BLYP gives CeIn3 (space group Pm-3m) a unit-cell volume (4 atoms) of 114.2 Å³.

r2SCAN meta-GGA gives ErZnAsO (space group P4/nmm) a unit-cell volume (Z = 2) of 134.2 Å³.

WC predicts that BeZnS2 (space group P3m1, No. 156) has a unit-cell volume of 66.86 Å³, a number of formula units Z of 1 and a volume per atom of 16.71 Å³.

r2SCAN meta-GGA predicts that BaCaMg6 (space group Amm2, No. 38) has a unit-cell volume (16 atoms) of 480.0 Å³.

GFN1-xTB (tight binding) predicts that Sn2GeSi (space group R3m, No. 160) has a unit-cell volume (hexagonal axes) of 332.9 Å³ and a number of formula units Z of 3.

r2SCAN meta-GGA predicts that PtAlO4 (space group Cmmm, No. 65) has a unit-cell volume (Z = 2) of 119.2 Å³.

DFT (PBEsol) predicts that La6LuGa (space group Fm-3m, No. 225) has a unit-cell volume of 967.0 Å³ and a number of formula units Z of 4.

r2SCAN meta-GGA predicts that LaMn2TeO6 (space group P1, No. 1) has a unit-cell volume (10 atoms) of 133.0 Å³ and a volume per atom of 13.30 Å³.

r2SCAN meta-GGA gives wolframite-type MnMoO4 a unit-cell volume of 134.0 Å³ and a number of formula units Z of 2.

r2SCAN meta-GGA predicts that Ga3AlSb4 (space group Pm) has a unit-cell volume of 231.9 Å³ and a number of formula units Z of 1.

r2SCAN+rVV10 predicts that Ag3TeSe3Cl (space group R3m, No. 160) has a unit-cell volume (hexagonal axes) of 657.6 Å³ and a number of atoms in the cell of 24.

PET-MAD-S 1.6 (machine-learned potential) predicts that GaBNP (space group P3m1, No. 156) has a unit-cell volume (Z = 1) of 47.12 Å³.